Simulation summary

[r2SCAN] MgTiN₂ (R3̄m): cell volume (hexagonal axes) = 117.2 Å³, number of atoms in the cell = 12
[r2SCAN] TlAgS (Pnma): cell volume (12 atoms) = 291.6 Å³
[PBE] Mg3Au2In3 (P4/mmm): cell volume = 175.1 Å³, number of formula units Z = 1
[r2SCAN] Sn₄C (P6/m): cell volume = 1716 Å³, number of atoms in the cell = 70